Simulation summary

Hf3Al3C5 [P63/mmc, No. 194]; r2SCAN+rVV10; volume of the unit cell (22 atoms) 259.8 Å³
TiSe2 [P63mc]; rVV10; volume of the unit cell (6 atoms) 137.0 Å³
Co4PtNi2 [Cm, No. 8]; PET-OMat-S (machine-learned potential); volume of the unit cell (14 atoms) 164.9 Å³
A-type Y2O3 [P-3m1, No. 164]; DFT-LDA; volume of the unit cell 64.23 Å³; number of atoms in the cell 5
Be5Si3 [Cmcm]; r2SCAN meta-GGA; volume of the unit cell 410.2 Å³; number of atoms in the cell 32; volume per atom 12.82 Å³
Ba3RhPd [P21/m, No. 11]; r2SCAN meta-GGA; volume of the unit cell 343.3 Å³; number of atoms in the cell 10; volume per atom 34.33 Å³
LiCu47Sn16 [Cm, No. 8]; r2SCAN meta-GGA; volume of the unit cell (128 atoms) 1800 Å³; volume per atom 14.06 Å³
PtCo2NiSi4 [Pm]; DFT (PBEsol); volume of the unit cell 99.07 Å³; number of formula units Z 1